Calculated properties

Hf2ZrCrN4 (space group #47) by PBEsol (remark: another spin order may be lower) => total magnetic moment per formula unit 2.41 μB
CuFeSe2 (space group I-42d) by r2SCAN+rVV10 => total magnetic moment per formula unit 0.00 μB
Na3YBr6 (space group P21/c) by r²SCAN => total magnetic moment per formula unit 0.00 μB
GdMn2Si2 (space group I4/mmm) by HSE06 (remark: another spin order may be lower) => total magnetic moment per formula unit 13.99 μB